First-principles data

According to HSE06 hybrid DFT, Hg1 Te5 Zn4 in Imm2, #44 has a cell volume V of 603.4 Å³ and a number of formula units Z of 2.